At the r²SCAN level, SrSc3As3 (space group P3m1, trigonal) (remark: the magnetic order is undecided) shows a net spin moment of 0.02 Bohr magnetons per atom.